CaCuScTe3 (space group P2_1/m, #11), negative charge carriers (e⁻)
functional: r²SCAN + SOC
remark: The undoped crystal's own electrons and holes change the coefficient by 10 μV/K or more up to 10¹⁸ per cm³ at 300 K, up to 10¹⁹ at 600 K and up to 10²⁰ at 900 K, and the second set's often at heavier doping and lower temperature too. Those values hang on the gap, and on giving electrons and holes the same relaxation time. r2SCAN usually makes a gap too narrow. HSE06 gives these bands a gap of 0.70 eV
Seebeck coefficient S at T = 300 K and doping concentration 1e+18 cm⁻³: -456 μV/K
Seebeck coefficient S at T = 300 K and doping concentration 1e+19 cm⁻³: -272 μV/K
Seebeck coefficient S at T = 300 K and doping concentration 1e+20 cm⁻³: -92 μV/K
Seebeck coefficient S at T = 300 K and doping concentration 1e+21 cm⁻³: -22 μV/K

rubidium-intercalated graphite (RbC8), negative charge carriers (e⁻)
functional: HSE06 + SOC
Seebeck coefficient S at T = 300 K and doping concentration 1e+18 cm⁻³: -5 μV/K
Seebeck coefficient S at T = 300 K and doping concentration 1e+19 cm⁻³: -5 μV/K
Seebeck coefficient S at T = 300 K and doping concentration 1e+20 cm⁻³: -5 μV/K
Seebeck coefficient S at T = 300 K and doping concentration 1e+21 cm⁻³: -5 μV/K

Li4SrP2 (space group R-3m, #166), holes
functional: r²SCAN + SOC
Seebeck coefficient S at T = 300 K and doping concentration 1e+18 cm⁻³: 520 μV/K
Seebeck coefficient S at T = 300 K and doping concentration 1e+19 cm⁻³: 325 μV/K
Seebeck coefficient S at T = 300 K and doping concentration 1e+20 cm⁻³: 150 μV/K
Seebeck coefficient S at T = 300 K and doping concentration 1e+21 cm⁻³: 36 μV/K

hexagonal Pd2Ge (space group P-62m), holes
functional: HSE06 + SOC
Seebeck coefficient S at T = 300 K and doping concentration 1e+18 cm⁻³: 3 μV/K
Seebeck coefficient S at T = 300 K and doping concentration 1e+19 cm⁻³: 3 μV/K
Seebeck coefficient S at T = 300 K and doping concentration 1e+20 cm⁻³: 3 μV/K
Seebeck coefficient S at T = 300 K and doping concentration 1e+21 cm⁻³: 3 μV/K

Ba(OH)2·3H2O (space group Pnma), electrons
functional: r²SCAN + SOC
Seebeck coefficient S at T = 300 K and doping concentration 1e+18 cm⁻³: -394 μV/K
Seebeck coefficient S at T = 300 K and doping concentration 1e+19 cm⁻³: -204 μV/K
Seebeck coefficient S at T = 300 K and doping concentration 1e+20 cm⁻³: -63 μV/K